Computed values

[DFT (r2SCAN)] InKO₂ in R3̄m: density ρ = 5.33 g cm⁻³, cohesive energy per atom = 4.04 eV/atom